Simulation summary

DFT (PBEsol) gives Pt2Ni3CoAl6 (space group Amm2, #38) a net moment of 0.37 μB/formula unit.